First-principles data

compound & space group & method & K$_{0}$ [GPa] \\
\hline
BPdPt$_{2}$ & Imma, no. 74 & DFT-PBEsol & 220 \\